{"formula": "HfTiCSe", "sg": "P-3m1", "xc": "r²SCAN", "conventional cell volume (Z = 2) [Å³]": 117.4}
{"formula": "AuNaTe", "sg": "P63/mmc", "xc": "optB88-vdW", "unit-cell volume [Å³]": 165.5, "number of atoms in the cell": 6, "volume per atom [Å³]": 27.58}
{"formula": "Zn2ScGe3", "sg": "I4/mmm", "xc": "r²SCAN", "unit-cell volume [Å³]": 447.4, "number of formula units Z": 4}
{"formula": "MoVTa", "sg": "Imma", "xc": "r2SCAN+SOC", "unit cell volume [Å³]": 190.9, "number of formula units Z": 4}
{"formula": "Cs2SnBrCl3I2", "sg": "Aem2", "xc": "HSE06", "volume of the conventional unit cell [Å³]": 1438, "number of atoms in the cell": 36}
{"formula": "Ti3NbSi8", "sg": "Cm", "xc": "PET-MAD-S 1.6 (machine-learned potential)", "unit cell volume (24 atoms) [Å³]": 342.5}
{"formula": "WCuPtNi", "sg": "I-4m2", "xc": "r2SCAN+rVV10", "unit cell volume [Å³]": 104.4, "number of atoms in the cell": 8, "volume per atom [Å³]": 13.05}
{"formula": "Ti2BaSrO6", "sg": "Amm2", "xc": "MACE-MPA-0 (machine-learned potential)", "unit cell volume [Å³]": 257.7, "number of formula units Z": 2}
{"formula": "Sr2GeTe2Se2", "sg": "P21/m", "xc": "r2SCAN+rVV10", "volume of the unit cell (Z = 2) [Å³]": 429.8}
{"formula": "SiS2-type BeCl2", "xc": "r2SCAN+rVV10", "conventional cell volume (12 atoms) [Å³]": 260.0, "volume per atom [Å³]": 21.67}
{"formula": "KTaO3", "sg": "Pm-3m", "xc": "LDA", "unit cell volume [Å³]": 61.75, "number of formula units Z": 1, "volume per atom [Å³]": 12.35}
{"formula": "Ga3AlCa2Te8", "sg": "Pm", "xc": "r²SCAN", "unit cell volume (14 atoms) [Å³]": 448.0}
{"formula": "Sn3Ga2In2", "sg": "P-1", "xc": "HSE06", "conventional cell volume (Z = 1) [Å³]": 179.2}
{"formula": "CdNiF5", "sg": "C2/c", "xc": "HSE06", "cell volume V (28 atoms) [Å³]": 369.0, "volume per atom [Å³]": 13.18}
{"formula": "HfSiW2O10", "sg": "Pmm2", "xc": "PET-OMat-S (machine-learned potential)", "unit-cell volume [Å³]": 180.6, "number of atoms in the cell": 14}
{"formula": "LaMn6Ge6", "sg": "Immm", "xc": "r²SCAN", "volume of the conventional unit cell [Å³]": 432.4, "number of atoms in the cell": 26, "volume per atom [Å³]": 16.63}
{"formula": "Y2ZrO5", "sg": "Cmcm", "xc": "r2SCAN0", "unit cell volume (Z = 4) [Å³]": 494.1}
{"formula": "MnAlSi", "sg": "P4/nmm", "xc": "PBEsol", "volume of the conventional unit cell [Å³]": 81.89, "number of atoms in the cell": 6, "volume per atom [Å³]": 13.65}
{"formula": "C9H5ClCrO3", "sg": "P212121", "xc": "r2SCAN+rVV10", "cell volume V (76 atoms) [Å³]": 882.4, "volume per atom [Å³]": 11.61}
{"formula": "Al15GaMg24N32", "sg": "P1", "xc": "r2SCANh", "volume of the unit cell [Å³]": 773.3, "number of formula units Z": 1, "volume per atom [Å³]": 10.74}
{"formula": "C2H3AgClN", "sg": "P21/m", "xc": "HSE06+D3(BJ)", "conventional cell volume (16 atoms) [Å³]": 218.7}
{"formula": "ScTi63", "sg": "Fmm2", "xc": "r²SCAN", "unit-cell volume [Å³]": 4452, "number of atoms in the cell": 256}
{"formula": "Hf3ZrO8", "sg": "Pmm2", "xc": "PBE", "conventional cell volume [Å³]": 135.6, "number of formula units Z": 1, "volume per atom [Å³]": 11.30}
{"formula": "FeNi", "sg": "R-3m", "xc": "PBEsol", "cell volume V (hexagonal axes, 6 atoms) [Å³]": 64.68}